Compound & Space group & Case & Functional & Remark & Lowest stable charge state [e] \\
\hline
wurtzite zinc oxide & - & N–N defect pair (NO–NO) & HSE06 & shallow levels aren't counted & -2 \\
hexagonal La2O3 & P-3m1 & Ge on La's site next to a vacancy of La & HSE06 & some electrons of Ge_La–v_La(-6) may be the host's own; Ge_La–v_La(-6) may not be converged; Ge_La–v_La can rearrange into a lower defect; the host may rearrange around Ge_La–v_La(-6); shallow levels aren't counted & -6 \\
monoclinic zirconia & - & Sr–Mg defect pair (SrZr–MgZr) & HSE06 & shallow levels aren't counted & -4 \\
IGZO & P2/m & vacancy–N defect pair (VZn–NO), ordered mixed crystal & HSE06 & N_O–v_Zn can rearrange into a lower defect; shallow levels aren't counted & -2 \\